DFT results

| crystal | space group | case | theory | result |
|---|---|---|---|---|
| NaTmS2 | R-3m | - | r²SCAN | Bader volume averaged over Na sites 9.2 Å³; Bader volume averaged over Tm sites 14.2 Å³; Bader volume averaged over S sites 32.0 Å³ |
| Sr2Pd6AlP | R-3m | - | r²SCAN | elastic tensor component C11 142 GPa; elastic tensor component C12 68.6 GPa; elastic tensor component C13 81.0 GPa; elastic tensor component C33 108 GPa; elastic tensor component C44 22.5 GPa; elastic tensor component C14 -11.0 GPa |
| InNi2BiO6(01-12) surface | R3 | - | r²SCAN | surface energy γ 1.04 J/m^2 |
| NbNpBaO6 | P-31c | - | r²SCAN | electron density-of-states effective mass 10 m_0; NC (300 K) 8e+20 cm⁻³; E(next same-spin CB) − E(lowest CB) 0.00 eV; spin splitting between the conduction band edges 0.61 eV; hole effective mass 7.8 m_0; density-of-states mass md* for holes 4.4 m_0 |
| Cr2FeRbO8 | Pnma | - | r2SCAN+U | electron density-of-states effective mass 17 m_0; NC (300 K) 1.8e+21 cm⁻³; E(next same-spin CB) − E(lowest CB) 0.00 eV; hole effective mass 8.6 m_0; density-of-states mass md* for holes 7.9 m_0; effective density of states for holes at T = 300 K 5.6e+20 cm⁻³ |
| IrNiNaO4 | Imma | - | r2SCAN+U | me* 0.72 m_0 |
| OsTl2Br6 | I4/mmm | - | r2SCAN+rVV10 | in-plane electron effective mass m*ab 4.7 m_0; electron mass parallel to the c-axis 2.4 m_0 |
| SnPtGd | P-62m | - | r²SCAN | number of electrons in occupied 5d states per Gd atom 2.1; band center ε_5d − EF of occupied Gd states -2.94 eV; number of electrons in occupied 4f states per Gd atom 7.1; band center ε_4f − EF of occupied Gd states -5.50 eV; number of electrons in occupied 5d states per Pt atom 9.0; band center ε_5d − EF of occupied Pt states -3.76 eV |
| Pa3CeRb4O12 | Im-3m | - | r²SCAN | number of electrons in occupied 6d states per Pa atom 1.7; band center ε_6d − EF of occupied Pa states -2.52 eV; number of electrons in occupied 5f states per Pa atom 1.5; band center ε_5f − EF of occupied Pa states -1.38 eV; number of electrons in occupied 2p states per O atom 4.7; band center ε_2p − EF of occupied O states -1.51 eV |
| Ba2NbF8 | Cm | - | r2SCAN and HSE06 | static k value 9.8 |
| MgCaBa2C4O12 | Pm | - | GGA-PBEsol | lowest zone-center optical phonon frequency (negative if imaginary) -59.59 cm⁻¹; one-third of the trace of the high-frequency dielectric tensor 2.922; polarization-averaged long-wavelength refractive index 1.709 |
| Ga2LiNaCl8 | I-4m2 | - | r2SCAN+rVV10 shifted to the HSE06 gap | photon energy at which the direct absorption coefficient reaches 1 μm⁻¹ 5.77 eV; calculated absorption onset energy minus bandgap 0.09 eV; photon energy at which the direct absorption coefficient reaches 10 μm⁻¹ 6.33 eV; coefficient of direct absorption for 589 nm light 0.00 per μm; ideal solar cell efficiency η (thickness L = 0.5 μm, direct absorption) 0.0 % |
| GaAlNP | P1 | uniaxially strained by +2.25% along [100], zero transverse strain | PET-MAD-S 1.6 (machine-learned potential) | strain energy per atom 4.580 meV atom⁻¹; σ_uniaxial (tensile > 0) 4.182 GPa |
| Zr2GeSiTe2 | P-4m2 | - | r²SCAN | intrinsic resistivity at 300 K 19.0 μΩ-cm |
| NbZrMn2O8 | Cmmm | - | r2SCAN+U | DOS(EF) 0.15 per eV per atom |
| InB3N4 | P-4m2 | - | PET-OMat-S (machine-learned potential) | formation energy from the elements -0.51 eV atom⁻¹ |